Calculated properties

- In5N2As2Sb [R3m], -1% uniaxial strain along [0001]: HSE06 computed energy gap 0.00 eV
- Sr(SH)Br [P63mc]: HSE06 computed energy gap 4.94 eV
- hexagonal titanium dichloride [P6$_{3}$/mmc], no spin: HSE06+D3 computed energy gap 1.24 eV
- LiAgRuCl6 [P-31c]: HSE06 computed energy gap 1.35 eV
- Ta2CSeTe, sheet: HSE06+D3(BJ) computed energy gap 0.00 eV
- orthorhombic LaAgO$_{3}$ [Pbcm]: HSE06 computed energy gap 2.74 eV
- tetragonal RbTl$_{4}$F$_{5}$ [I4/m]: r2SCAN computed energy gap 3.12 eV
- tetragonal TaIrCoAl [P4mm]: LDA computed energy gap 0.00 eV
- In2SnGeGa2Se6 [Amm2], +0.75% biaxial strain in the (001) plane: PBEsol computed energy gap 0.00 eV
- tetragonal tin(IV) sulfide(110) surface [I$\bar{4}$2d], 10.1 Å film: GW (G0W0@PBEsol) computed energy gap 3.63 eV; vs measured: SnS2 (P-3m1): band gap 2.21 eV (single crystal, grown by chemical vapor transport)
- monoclinic Tl$_{2}$VBr$_{6}$ [C2/m]: HSE06 computed energy gap 1.38 eV
- monoclinic C$_{14}$H$_{13}$NO$_{7}$ [P2$_{1}$]: HSE06 computed energy gap 3.38 eV
- Pt2Si [P-62m], +3.38% shear strain between [0001] and [1-100]: PBEsol computed energy gap 0.00 eV
- OF2 [Pnma]: HSEsol computed energy gap 5.24 eV
- monoclinic K$_{2}$AgAuSeS [Cm]: vdW-DF3-opt1 computed energy gap 0.56 eV
- cubic CuIr$_{7}$ [Fm$\bar{3}$m]: HISS+SOC computed energy gap 0.00 eV